DFT results

crystal; symmetry; functional; volume of the unit cell [Å³]; number of formula units Z
HfMoN2; P-6m2; r2SCAN; 88.30; 2